{"compound": "NaMgF3", "space_group": "Cmcm", "system": "electrons", "method": "HSE06 + spin-orbit coupling", "largest ratio of power factor to scattering time at 300 K [×10¹⁰ W/(m K² s)]": 3.1, "largest ratio of power factor to scattering time at 600 K [×10¹⁰ W/(m K² s)]": 8.6, "largest ratio of power factor to scattering time at 900 K [×10¹⁰ W/(m K² s)]": 16}
{"compound": "ZnMnCr4Te8", "space_group": "#216", "system": "evaluated at temperature T = 300 K", "method": "r2SCAN+rVV10", "frequency at 50% cumulative lattice thermal conductivity for 100 nm grains [1/cm]": 47, "frequency at 90% cumulative lattice thermal conductivity for 100 nm grains [1/cm]": 88}
{"compound": "HfZrTiS6", "space_group": "#156", "method": "r2SCAN+D3(BJ)", "remark": "without LO-TO splitting", "maximum zone-center phonon frequency (no LO-TO splitting) [1/cm]": 369}
{"compound": "NaCu3ZrTeSeS2", "space_group": "#8", "method": "DD-RSH-CAM+SOC", "calculated band gap Eg [eV]": 2.94}
{"compound": "Ti4Mo3Rh", "space_group": "Pmmm", "method": "r²SCAN", "calculated band gap Eg [eV]": 0.00}
{"compound": "Li2FeVO4", "space_group": "#119", "system": "start: r²SCAN+U", "method": "spin-polarised G0W0 from r2SCAN+U", "energy of the lowest unoccupied d state above the CBM (G0W0 from r2SCAN+U) [eV]": 0.00}
{"compound": "HgSnCl6", "space_group": "R-3", "method": "GGA-PBEsol", "minimum optical phonon frequency ω_min at the Γ point (imaginary modes negative) [1/cm]": 42.17, "mean electronic dielectric constant ε∞": 4.766, "orientationally averaged refractive index in the long-wavelength limit": 2.183}
{"compound": "NaGaAs", "space_group": "#12", "system": "pressure: 6 GPa", "method": "r²SCAN", "minimum optical phonon frequency ω_min at the Γ point (imaginary modes negative) [1/cm]": 86.52}
{"compound": "CaLa2Se3", "space_group": "#164", "method": "MS0", "formation energy [eV per atom]": -2.09}
{"compound": "Sc3PdSi3", "space_group": "#12", "method": "r²SCAN", "formation energy [eV per atom]": -0.93}
{"compound": "Ni5CuSi4", "space_group": "#123", "method": "vdW-DF-cx", "density of electronic states g(E) within roughly 0.2 eV on either side of the Fermi level [states/eV per atom]": 0.359}
{"compound": "MgTaCo4Ga2", "space_group": "#123", "system": "+2.25% uniaxial deformation along [110], cell otherwise fixed", "method": "r²SCAN", "mean nearest-neighbour distance [Å]": 2.545, "minimum first-shell distance around Mg [Å]": 2.566, "distance from Mg to its farthest first-shell neighbor [Å]": 2.566}
{"compound": "Rb3LiPu2O6", "space_group": "C2/m", "method": "r2SCAN+U", "n(O 2p) per atom summed over filled states": 4.9, "VBM-referenced center of mass of the occupied O 2p partial DOS [eV]": -2.62}
{"compound": "Sc3Cu3GeSi2", "space_group": "P-62m", "method": "r²SCAN", "plasma energy ħω_p [eV]": 2.2, "root-mean-square Fermi velocity [×10⁶ m/s]": 0.42, "Fermi-level density of states g(EF) summed over spin [per eV per atom]": 0.16, "electron-phonon coupling strength": 0.12, "transport EPC parameter": 0.13, "median phonon energy weighted by α_tr²F(ω)/ω [meV]": 21}
{"compound": "Mg4Si7O18", "space_group": "Cccm", "method": "NEVPT2", "E(³T_2) of Ni²⁺ [eV]": 0.93, "Ni²⁺ ³A_2 → ³T_1(F) transition energy [eV]": 1.61, "Ni²⁺ ³A_2 → ³T_1(P) transition energy [eV]": 3.23}
{"compound": "iridarsenite (IrAs2)", "space_group": "P21/c", "system": "at 600 K", "method": "r²SCAN", "intragrain lattice thermal conductivity along a for a grain size of 100 nm [W/m·K]": 7.4, "intragrain lattice thermal conductivity along b for a grain size of 100 nm [W/m·K]": 8.5, "lattice thermal conductivity along the c axis within a single 100 nm grain [W/m·K]": 8.2}
{"compound": "C14H8N4S6", "space_group": "#2", "method": "HSE", "calculated band gap Eg [eV]": 1.26}
{"compound": "Ag2CdSnSe2S2", "space_group": "Fmm2", "method": "r2SCAN+rVV10", "EFG Vzz (Se) [×10²¹ V/m²]": 27.6, "electric field gradient asymmetry η at the selenium nucleus": 0.61, "EFG Vzz (S) [×10²¹ V/m²]": 10.6, "electric field gradient asymmetry η at the sulfur nucleus": 0.27, "magnitude of CQ(S) [MHz]": 17.8, "maximum sulfur nuclear quadrupole resonance (NQR) frequency [MHz]": 9.00}
{"compound": "triiron boride (Fe3B)", "space_group": "#62", "system": "+2% biaxial (010) strain at constant perpendicular cell length", "method": "HSE", "calculated band gap Eg [eV]": 0.00}
{"compound": "Ba3Mn2RuO9", "space_group": "#160", "method": "r2SCAN+U", "theoretical density [g/cm^3]": 6.34, "energy above the convex hull of competing phases [meV atom⁻¹]": 12}
{"compound": "Li2PdGa", "space_group": "#216", "method": "r²SCAN", "resistivity ρ at 300 K [micro-ohm cm]": 8.8}
{"compound": "SrCa2PdN", "space_group": "#123", "method": "r²SCAN", "ρλ product along the least favorable axis [×10⁻¹⁶ Ω m²]": 22.3}
{"compound": "CaRh2Zn3", "space_group": "#191", "method": "r²SCAN", "formation energy [eV per atom]": -0.50}
{"compound": "Ir2Al8Ge", "space_group": "#12", "method": "r²SCAN", "abs. cross section per particle volume (small sphere in water, 400–700 nm) [μm²/μm³]": 7.6, "abs. cross section per particle volume (small sphere in water, 700–1350 nm) [μm²/μm³]": 4.1}